1. orthorhombic Ca₂Pt₂Cd in Immm, #71: r²SCAN+SOC computed band gap 0.00 eV
2. cooperite (platinum monosulfide), (001) surface, terminated by half a layer of Pt, with S beneath: r2SCAN surface energy 1.26 J/m2
3. cubic V₆IrAs in Pm3̄, #200: r2SCAN B_0 225 GPa
4. cubic Rb₂AgRuF₆ in Fm3̄m, #225: SevenNet-l3i5 (machine-learned potential) formation energy per atom -2.04 eV/atom
5. cubic Zr₆PtGa in Pm3̄, #200: r2SCAN magnetic moment 0.06 Bohr magnetons per atom
6. La12Co6Zn in Im-3: r2SCAN formation energy per atom -0.02 eV/atom
7. cubic ScRh₂Sb in Fm3̄m, #225: r2SCAN formation energy per atom -0.82 eV/atom
8. rhombohedral MnZr₆I₁₂ in R3̄, #148: r²SCAN+rVV10 manganese electric field gradient (V_zz) 0.11 ×10²¹ V/m², EFG asymmetry parameter η at the Mn site 0.00, size of the Mn NMR quadrupolar coupling C_Q 0.911 MHz, maximum manganese nuclear quadrupole resonance (NQR) frequency 0.273 MHz, zirconium electric field gradient (V_zz) 2.69 ×10²¹ V/m², EFG asymmetry parameter η at the Zr site 0.45
9. monoclinic AgAlP₂Se₆ in C2, #5: r²SCAN and r²SCAN+rVV10 largest component of the Pockels tensor 4.05 pm/V, largest EO figure of merit n³r 111 pm/V, largest n³r divided by the dielectric constant along the field 8.11 pm/V
10. Ho2HfS5 in Pnma, at 600 K: r2SCAN cubic anharmonic force as a percentage of the harmonic force at classical thermal displacements 22, percentage of the inverse lifetime of heat-carrying phonons due to four-phonon collisions 7, percent of lattice heat conduction due to interband phonon tunneling 20
11. monoclinic Na₂CdSiS₃Te in Cm, #8: PET-MAD-S 1.6 (machine-learned potential) B_0 33 GPa
12. Ge3Te2Se in Pmmn, electrons: HSE06 + SOC Seebeck coefficient at 900 K and a carrier concentration of 1e+19 cm⁻³ -283 μV/K, Seebeck coefficient at 900 K and a carrier concentration of 1e+20 cm⁻³ -336 μV/K, Seebeck coefficient at 900 K and a carrier concentration of 1e+21 cm⁻³ -173 μV/K